1. AgBiS2 [C2]: r²SCAN+D4 volume of the conventional unit cell (Z = 2) 185.0 Å³, volume per atom 23.13 Å³
2. MgPdO<sub>3</sub> [C2/m, no. 12]: r²SCAN+rVV10 unit cell volume 223.6 Å³, number of formula units Z 4